formula, space group, theory, zero-point energy by a learned potential [meV per atom], vibrational entropy at 298 K by a learned potential [J/(mol K)]
Ca10LaPd10F63, P3, "a learned potential, harmonic, on a structure that the potential relaxed and DFT didn't", 56.4, 2092